Pd2GeSi in Pmn21 was studied in r2SCAN, where its small-sphere absorption in water over the 400–700 nm range equals 14 μm²/μm³ and its small-sphere absorption in water over the 700–1350 nm range equals 6.7 μm²/μm³.

Rb₂LiAsS₄ in Fddd, #70 was studied in r2SCAN+rVV10, where its electron density-of-states effective mass equals 5.3 mₑ, its conduction-band effective DOS at 300 K equals 3.1e+20 per cm³, its E_CB2 − E_CB1 equals 0.03 eV, its effective mass of a hole (m*h) equals 1.9 mₑ, its mdh* equals 3.7 mₑ and its effective DOS Nv (T = 300 K) equals 1.8e+20 per cm³.